{"formula": "YCuNiS4", "sg": "P21/m", "xc": "r2SCAN+rVV10", "cell volume (28 atoms) [Å³]": 476.6, "volume per atom [Å³]": 17.02}
{"formula": "CdSnBi2", "sg": "#122", "xc": "r2SCAN+rVV10", "cell volume [Å³]": 600.3, "number of atoms in the cell": 16}